Q: What does DFT-LDA give for Nb3Mo2WRu3Ni3 in P-1 (remark: doubtful: it includes the strain energy of another functional's geometry)?
A: The energy of mixing ΔE_mix (reference states: NbMoRuNi and NbWRuNi, both in space group Pmmm) is -0.780 meV atom⁻¹.